We ran PBEsol+SOC on NbHfSi₂C₄ (space group P3m1) and found that its computed bandgap energy is 0.00 eV.
We ran DFT (r2SCAN) on CdBeSe2 (space group Pna21) and found that its frequency of the highest polar LO mode is 517 1/cm.
We ran DFT (r2SCAN) on YNiGe3 (space group Cmmm) and found that its resistivity ρ at 300 K is 28.0 uOhm cm.
We ran DFT (PBEsol) on intermetallic Mg₂LuZn₄ (space group I4/mmm) and found that its heat of formation is -0.17 eV per atom.